Compound & Symmetry & Case & Method & Remark & Result \\
\hline
Zn0.75Mg0.25Se0.375Te0.625/AlPSb (43.75% Sb) heterojunction on a (110) Zn0.4375Cd0.5625Se substrate & - & - & HSE06 + SOC & - & hole barrier from Zn0.75Mg0.25Se0.375Te0.625 into AlP0.5625Sb0.4375 -0.426 eV; calculated bandgap of Zn0.75Mg0.25Se0.375Te0.625 2.00 eV \\
monoclinic CuGa2Hf2 & C2/m & - & r2SCAN & - & 450 nm reflectance 41 %; 550 nm reflectance 48 %; 633 nm reflectance 51 %; 650 nm reflectance 52 % \\
trigonal FeK3O9Os2 & P-3m1 & 189Os Mössbauer spectroscopy & r2SCAN & - & δ(Os) relative to the ¹⁸⁹Ir source -0.77 mm/s \\
Ge/Zn0.0625Mg0.9375S0.8125Se0.1875 on GaAs(110) & - & - & HSE06 + SOC & this method failed a lab check: barrier for electrons & electron barrier from Ge into Zn0.0625Mg0.9375S0.8125Se0.1875 0.417 eV \\
Ag2PbMnF8 & P2/m & - & r2SCAN+U & - & avg. Bader charge (Ag) 0.85 e; avg. Bader charge (Pb) 1.64 e; avg. Bader charge (Mn) 2.24 e; avg. Bader charge (F) -0.70 e \\
orthorhombic IrSc6Zn5 & Cmmm & - & r2SCAN & - & average volume of scandium atoms by Bader partitioning 11.7 Å^3; average volume of iridium atoms by Bader partitioning 30.6 Å^3; average volume of zinc atoms by Bader partitioning 23.2 Å^3 \\
orthorhombic B3Ge & Imma & (011) surface plane, 2 B termination above B3Ge & r2SCAN & - & E_vac − E_F 5.49 eV \\
orthorhombic C3H5NO2SZn & P212121 & - & r2SCAN and r2SCAN+rVV10 & signs depend on the cell's orientation & ionic contribution to the electro-optic coefficient r41 -0.10 pm/V; ionic contribution to the electro-optic coefficient r52 0.45 pm/V; ionic contribution to the electro-optic coefficient r63 0.31 pm/V \\
trigonal Br6CdMg2 & P-31m & - & r2SCAN+rVV10 shifted to the HSE06 gap & - & n(E ⊥ c) at 589 nm 1.94; RI at 589 nm (along c) 1.91 \\
trigonal Br6CaInY & P-31c & - & r2SCAN+rVV10 & - & shortest Y–Br distance 2.80 Å; shortest Ca–Br distance 2.88 Å; shortest In–Br distance 3.25 Å \\
orthorhombic FNiO2 & C2221 & - & r2SCAN+U & - & avg. Bader charge (Ni) 1.47 e; avg. Bader charge (O) -0.37 e; avg. Bader charge (F) -0.72 e \\
rhombohedral B12ClH12Rb3 & R-3m & - & r2SCAN & - & band gap pressure coefficient 144 meV/GPa; calculated V(dE_g/dV) -2.55 eV; calculated change in the smallest direct energy gap per unit volumetric strain -2.91 eV; bulk modulus of elasticity 17.7 GPa \\
orthorhombic BMgNaSe3 & Pnma & - & HSEsol & without LO-TO splitting & highest-frequency Γ mode without LO–TO splitting 793 cm⁻¹ \\
orthorhombic O6P2Sb & Cmcm & - & HSE06 & - & calculated band-gap energy 0.00 eV \\
monoclinic Fe3Rh6Ru & P21/m & - & r2SCAN & - & volume 13.4 Å3/atom \\
monoclinic AlGa2InO6 & C2/c & - & r2SCAN & - & total magnetic moment per atom 0.00 μB/atom \\